Computed values

| compound | space group | functional | energy above hull [meV/atom] | cohesive energy [eV/atom] | states at Fermi level [per eV per atom] | unenhanced Sommerfeld coefficient [mJ/(mol K²)] | density [g/cm³] | formation energy with spin-orbit coupling [eV/atom] |
|---|---|---|---|---|---|---|---|---|
| orthorhombic SrAuGe | Pmmm, no. 47 | r²SCAN | 30 | 3.75 | 0.45 | 3.18 | 7.83 | -0.733 |